DFT results

DFT (r2SCAN) run on antifluorite dipotassium selenide (Fm-3m), As_Se finished: room-temperature spectral width of the acceptor emission = 0.36 eV, HR factor of the defect = 23.6